DFT results

crystal  symmetry  method  g(EF) [per eV per atom]
Nb4SnC2Te  P-6m2  DFT (r2SCAN)  0.50
K8SrTe6  #121  r²SCAN+rVV10  0.26
CeRh2Sn  #38  DFT (r2SCAN)  0.36
PuAgCd  #187  DFT (r2SCAN)  1.07
NbAsSe5  #11  r²SCAN+rVV10  0.28
VCo2Pd  #166  DFT (r2SCAN)  0.58
Cu7Ag  C2/m  DFT (r2SCAN)  0.27
Hf2IrPt  #63  DFT (r2SCAN)  0.49
YMn2Ga4  I4/mmm  DFT (r2SCAN)  0.38
Mn2NiRh5B2  #127  DFT (r2SCAN)  0.46
YCo2Ga3  #63  DFT (r2SCAN)  0.52
Ni6CuSb  #187  DFT (r2SCAN)  0.80
Tl2Pd2US4  #12  DFT (r2SCAN)  0.20
ScNb5C5  #12  DFT (r2SCAN)  0.33
Sc5Ag  #8  DFT (r2SCAN)  0.70
Mg5Au6In  #71  DFT (r2SCAN)  0.25